DFT results

orthorhombic SrAlGaS4 [I222] | DFT (LDA) | highest zone-centre vibration of the computed cell: 475.4 cm⁻¹ | energy of mixing from SrAl2S4 and SrGa2S4 in the I422 structure: 1.142 meV/atom
monoclinic Tl2HfCl4I2 [C2/m] | vdW-DF-C09 | highest zone-centre vibration of the computed cell: 320.5 cm⁻¹
tetragonal Hf2NbAu [P4/mmm] | PET-OMat-S (machine-learned potential) | highest zone-centre vibration of the computed cell: 183.5 cm⁻¹
monoclinic Ba8PdPtP2 [C2/m] | SevenNet-0 (machine-learned potential) | highest zone-centre vibration of the computed cell: 187.3 cm⁻¹ | energy of mixing from Ba4PtP and Ba4PdP in the P2/m structure: -1.313 meV/atom